Q: What does HSE06 + spin-orbit coupling give for n-type conduction in tetragonal ordered Sr0.8Ca0.2F2 in I4/m, tetragonal?
A: The Seebeck coefficient at 600 K (doping 1e+18 per cm³) is -501 μV/K, the Seebeck coefficient at 600 K (doping 1e+19 per cm³) is -305 μV/K and the Seebeck coefficient at 600 K (doping 1e+20 per cm³) is -129 μV/K.

Q: What does Boltzmann equation in r²SCAN+rVV10 give for monoclinic ScCu2Te3 in C2/m, monoclinic?
A: The share of the lattice thermal conductivity that is tunnelling between modes at 300 K by the Boltzmann equation in r2SCAN is 3.00 % and the mean width of the phonons, as a share of their frequency, at 300 K by the Boltzmann equation in r2SCAN is 1.90 %.

Q: What does r2SCAN give for MgSc2HfN4 in P2/m?
A: The hole mass (at 11° from [10−1]) is 0.45 m_e, the hole mass (along b) is 0.68 m_e and the hole mass (at 11° from [101]) is 0.88 m_e.

Q: What does vdW-DF3-opt1 give for cubic CuZn3O4 in Pm-3m, cubic (remark: doubtful: the cell and its end members may not have kept one structure)?
A: The energy of mixing from ZnO and CuO in the Fm-3m structure is 0.362 meV/atom.

Task: estimate the r²SCAN+U result for monoclinic CuCrP2O8 in P2_1/m, monoclinic (temperature: 300 K).
Answer: frequency below which heat is carried (50%) 70 cm-1 and frequency below which heat is carried (90%) 170 cm-1

Task: estimate the r2SCAN result for hexagonal AlCdCe3S7 in P6_3, hexagonal.
Answer: field gradient Vzz (Cd) 1.33 ×10²¹ V/m², field gradient's asymmetry (Cd) 0.00, field gradient Vzz (Al) -0.33 ×10²¹ V/m², field gradient's asymmetry (Al) 0.00, quadrupole coupling size (Al) 1.16 MHz and highest NQR line (Al) 0.349 MHz

Q: What does r²SCAN+U give for cubic Cu6Sr4F19 in I23, cubic?
A: The site moments (Cu) is 0.68 μB.

Q: What does PBEsol give for LaMoN3 in R3c?
A: The density is 7.24 g/cm³ and the energy above competing phases is -13 meV/atom.

Task: estimate the DD-RSH-CAM result for Se on Sb's site in half-Heusler ScPdSb in F-43m (remark: further charges may be stable).
Answer: transition level above valence band (+1/0) 0.28 eV and transition level below conduction band (+1/0) 0.03 eV

Task: estimate the r²SCAN+rVV10 result for trigonal YCaTlCl6 in P-31c, trigonal.
Answer: energy of formation -2.40 eV per atom

Q: What does r2SCAN give for neutral V_Y in orthorhombic Co2Y3Ge3 in Cmcm, orthorhombic (Y-rich growth conditions, 4c site at fractional coordinates (0, 0.14, 0.25))?
A: The defect formation energy is 3.14 eV.

Q: What does r2SCAN give for hexagonal Al2Pd3Sr in P6/mmm, hexagonal?
A: The interband ε2 (3 eV) is 4.3 and the interband ε2 (5 eV) is 5.3.

Q: What does r2SCAN give for TiTa4Nb in P-3m1?
A: The resistivity times mean free path along worst axis is 6.90 ×10⁻¹⁶ Ω m² and the spin polarisation of current is 16 %.

Task: estimate the r²SCAN shifted to the HSE06 gap result for rhombohedral NpZnMg2O6 in R3, rhombohedral.
Answer: refractive index at long wavelengths 2.05, electronic permittivity 4.18, refractive index at 589 nm 2.10, birefringence at long wavelengths 0.005, birefringence at 589 nm 0.004 and Abbe number 26

Q: What does PBEsol give for orthorhombic Mo3W2Nb in Amm2, orthorhombic (remark: without LO-TO splitting)?
A: The top optical phonon is 265 cm⁻¹.

Task: estimate the r2SCAN result for monoclinic AgSr5O6 in C2/m, monoclinic.
Answer: electrons per atom (filled shells, Ag 4d) 9.6, band centre from the valence band top (filled shells, Ag 4d) -2.98 eV, electrons per atom (filled shells, O 2p) 5.3 and band centre from the valence band top (filled shells, O 2p) -1.35 eV

Q: What does r²SCAN+rVV10 with HSE06 band edges give for monoclinic In2Ge2O7(111) with a hexagonal NiAs(10-11) overlayer (remark: this method failed a lab check: a barrier's change between two metals on one substrate)?
A: The electron barrier is 0.42 eV and the hole barrier is 3.46 eV.

Task: estimate the r2SCAN result for monoclinic Pt5La2Ge in Cm, monoclinic.
Answer: unscreened plasma energy of free electrons 3.82 eV, least unscreened plasma energy over polarisations 2.64 eV, lowest plasmon 11.60 eV, plasmonic quality −ε1/ε2 at 633 nm 0.02, sunlight absorbed by an opaque piece 44 % and daylight through a 10 nm film 28 %

Q: What does r²SCAN+rVV10 give for K3Y2US6 in C2/m?
A: The net moment is 0.25 μB per atom.

Task: estimate the HSE06 result for monoclinic La2BaTeO7 in P2_1/c, monoclinic.
Answer: calculated least direct gap 5.08 eV, calculated band gap with spin-orbit coupling 4.97 eV and calculated least direct gap with spin-orbit coupling 5.06 eV

Task: estimate the r2SCAN result for rhombohedral Pd3Ca2O8 in R-3m, rhombohedral.
Answer: elastic constant (C11) 222 GPa, elastic constant (C12) 106 GPa, elastic constant (C13) 84.8 GPa, elastic constant (C33) 176 GPa, elastic constant (C44) 37.4 GPa and elastic constant (C14) -10.4 GPa

Q: What does r2SCAN give for cubic Ga3FeLa in Pm-3m, cubic?
A: The log moment slope with log volume is 2.29 and the hydrostatic bulk modulus is 78.5 GPa.

Q: What does r2SCAN give for Ba3SrSn4O12 in Pmmm?
A: The nearest neighbours (Sn–O) is 2.05 Å, the nearest neighbours (Sr–O) is 2.85 Å and the nearest neighbours (Ba–O) is 2.89 Å.

Q: What does r2SCAN give for Pb3Ge4S3Se4 in R3m (remark: doubtful)?
A: The hole mass (harmonic mean over directions) is 0.228 m_e.

Task: estimate the r2SCAN result for CaPb2Te3 in C2/c (remark: doubtful).
Answer: mean electron mass 0.20 electron masses

Q: What does PBEsol give for kagome FeGe ((10-10)-plane biaxial strain: -1.5%)?
A: The lowest optical phonon at the zone centre (negative if imaginary) is 124.4 cm⁻¹.

Task: estimate the HSE06 result for orthorhombic InB4N5 in Imm2, orthorhombic.
Answer: mean electron mass 0.48 electron masses

Task: estimate the HSE06 result for F_O in amorphous SiNO (atomic ratio Si:N:O = 36.4:18.2:45.5) (remark: this method missed its lab check in oxides; a learned potential made the glass; HSE06 spreads holes too much in silica; only 3 of 6 sites gave a value).
Answer: standard deviation over sites of the vertical level above valence band (charge 0 to +1) 0.21 eV

Task: estimate the r2SCAN result for orthorhombic Co3Ge in Cmcm, orthorhombic.
Answer: shear modulus 73.0 GPa, Young's modulus 194 GPa, Poisson ratio 0.33, density 9.17 g/cm³, hydrostatic bulk modulus 187 GPa and universal anisotropy index 2.9

Q: What does r2SCAN give for monoclinic LiSbS2 in C2/c, monoclinic?
A: The mean on site force constant (Li) is 13 N/m, the mean on site force constant (Sb) is 136 N/m and the mean on site force constant (S) is 84 N/m.

Task: estimate the r2SCAN result for hexagonal Ru7Ta in P-6m2, hexagonal.
Answer: permittivity at 633 nm (ε1) -10 and permittivity at 633 nm (ε2) 46

Task: estimate the r²SCAN+SOC result for tetragonal PtTi2(100) surface in I4/mmm, tetragonal (film 7.8 angstroms in thickness).
Answer: density of states within about 0.2 eV of the Fermi level 0.996 states/eV per atom